formula; symmetry; system; method; remark; result
DyCoSi; Pnma; -; r2SCAN; -; N(EF) 0.65 per eV per atom
triclinic C9H20ClO3PV; P-1; -; r²SCAN+rVV10; -; "hull distance 85 meV atom⁻¹; cohesive energy 4.33 eV atom⁻¹; density ρ 1.58 g cm⁻³"
monoclinic BaCrN3; P21/m; -; HSE06; -; calculated band-gap energy 0.00 eV
orthorhombic TlCuZrSe3; Cmcm; -; r²SCAN shifted to the HSE06 gap; -; "calculated absorption onset energy minus bandgap 0.16 eV; absorption threshold for vertical transitions at α = 10 μm⁻¹ 2.22 eV; 589 nm absorption coefficient due to k-conserving transitions 8.4 per μm; η_max of an ideal 0.5 μm thick solar cell (direct transitions only) 27.7 %"
orthorhombic SrBiO2Br (130) surface; Cmcm; terminated by BiO2Br over Sr; r2SCAN; -; surface energy 0.45 J m⁻²
HfMo2O6; P42/mnm; -; r2SCAN; -; volume 11.8 Å³/atom
rhombohedral Ag3Au3O4; R-3m; -; MACE-MPA-0 (machine-learned potential); -; formation energy from the elements -0.13 eV atom⁻¹
hexagonal Ba4Nb3O12; P63mc; -; HSE06; -; maximum absolute site-projected moment within O spheres 0.12 μ_B
triclinic Na4GeO4; P-1; Yb_Na, site 2i at 0.26 0.24 0.01; r²SCAN with HSE06 band edges; further charges may be stable; PL band width W(300 K) for electron capture by the +2 state 0.62 eV
monoclinic C5H4N2O5Sr; P21/c; -; r²SCAN+rVV10; -; "Sr-site Vzz -2.22 ×10²¹ V/m²; electric field gradient asymmetry η at the strontium nucleus 0.91; abs(CQ) for Sr 16.4 MHz; max. NQR freq. (Sr) 2.54 MHz"
chalcopyrite ZnGeP2; I-42d; Ti substituting for Ge, 1 in 8; r²SCAN+D3(BJ)-ATM; -; substitution energy E_sub -0.55 eV
orthorhombic Rb5AsS4Cl2; Amm2; -; r²SCAN+SOC; -; "spin splitting of the valence band 2 meV; energy separation of the spin-split conduction bands 0.00 meV"
Pt2SeS; P-4m2; -; r²SCAN+SOC; The undoped crystal's own electrons and holes change the coefficient by 10 μV/K or more up to 10¹⁹ per cm³ at 600 K and up to 10²⁰ at 900 K, and the second set's often at heavier doping and lower temperature too. Those values hang on the gap, and on giving electrons and holes the same relaxation time. r2SCAN usually makes a gap too narrow. HSE06 gives these bands a gap of 1.38 eV; "relaxation-time-normalized electrical conductivity of the undoped crystal parallel to the a axis at room temperature 0.00033 ×10¹⁸ per Ω m s; relaxation-time-normalized electrical conductivity of the undoped crystal parallel to the a axis at 600 K 0.081 ×10¹⁸ per Ω m s; relaxation-time-normalized electrical conductivity of the undoped crystal parallel to the a axis at 900 K 0.72 ×10¹⁸ per Ω m s; conductivity-to-relaxation-time ratio (undoped, c direction, 300 K) 0.00020 ×10¹⁸ per Ω m s; conductivity-to-relaxation-time ratio (undoped, c direction, 600 K) 0.070 ×10¹⁸ per Ω m s; conductivity-to-relaxation-time ratio (undoped, c direction, 900 K) 0.71 ×10¹⁸ per Ω m s"
film of tetragonal CuMnAs(001) on orthorhombic Sb2S3(100); -; -; r²SCAN+rVV10 with HSE06 band edges; this method failed a lab check: a barrier's change between two metals on one substrate; "n-type Schottky barrier height 0.956 eV; p-type Schottky barrier height 0.828 eV"
hexagonal BaPdO3; P63/mmc; -; PBEsol+U; -; mh* (harmonic average over directions) 2.905 m_e
tetragonal CsIr2B2 (112) surface; I4/mmm; -; r²SCAN+rVV10; perhaps lowered by a distortion; surface energy 0.39 J m⁻²